Simulation summary

Q: What does rSCAN give for InAl3O4 (Amm2, #38)?
A: The unit cell volume is 222.8 Å³, the number of formula units Z is 2 and the volume per atom is 13.93 Å³.

Q: What does GGA-PBEsol give for Cr2SbTe6 (P-31m, #162)?
A: The unit cell volume (9 atoms) is 239.8 Å³.

Task: estimate the EAM (force field) result for Ag2Cu4Al (Imm2) (remark: doubtful: it relaxed to a cell whose proportions differ from the given one's by over 8%).
Answer: unit cell volume (Z = 2) 201.6 Å³

Task: estimate the r2SCAN+D3(BJ) result for C16H4Cl4N4 (P-1, #2).
Answer: unit cell volume 350.3 Å³, number of formula units Z 1 and volume per atom 12.51 Å³

Task: estimate the GGA-PBEsol result for ZnRa2F6 (P-3m1, #164).
Answer: volume of the unit cell 136.8 Å³ and number of formula units Z 1

Q: What does GFN1-xTB (tight binding) give for Al4As3Sb (R3m)?
A: The unit-cell volume (hexagonal axes) is 541.4 Å³, the number of atoms in the cell is 24 and the volume per atom is 22.56 Å³.

Q: What does DFT-LDA give for B2Al4P3As3 (P3m1, #156)?
A: The cell volume is 219.0 Å³ and the number of formula units Z is 1.

Q: What does r2SCAN+rVV10 give for Ba(OH)Br·2H2O (P4/nmm, #129)?
A: The unit cell volume is 239.4 Å³ and the number of atoms in the cell is 20.

Task: estimate the GGA-PBE result for BiVO4 (P-4m2).
Answer: volume of the unit cell 74.20 Å³, number of atoms in the cell 6 and volume per atom 12.37 Å³

Task: estimate the r2SCAN+rVV10 result for SnMgCl6 (P312, #149).
Answer: unit cell volume (8 atoms) 202.8 Å³ and volume per atom 25.35 Å³

Task: estimate the GGA-PBE result for Si5P6O25 (R-3, #148).
Answer: volume of the unit cell (hexagonal axes, Z = 3) 1345 Å³ and volume per atom 12.45 Å³

Task: estimate the r²SCAN result for TaHfGaN4 (Imma, #74).
Answer: unit cell volume (28 atoms) 338.0 Å³ and volume per atom 12.07 Å³

Q: What does HSE12 give for Ti4CN3 (P2/m, #10)?
A: The conventional cell volume is 75.59 Å³, the number of formula units Z is 1 and the volume per atom is 9.449 Å³.

Q: What does r2SCAN+rVV10 give for AuBr (Cmme, #67)?
A: The cell volume is 219.8 Å³, the number of atoms in the cell is 8 and the volume per atom is 27.47 Å³.

Task: estimate the GGA-PBEsol result for Ba4Zn2SbAsBi2 (Cm, #8).
Answer: unit cell volume 708.8 Å³ and number of atoms in the cell 20

Task: estimate the SG4 result for La4Al4SeS (C2/m).
Answer: volume of the conventional unit cell 501.9 Å³ and number of formula units Z 2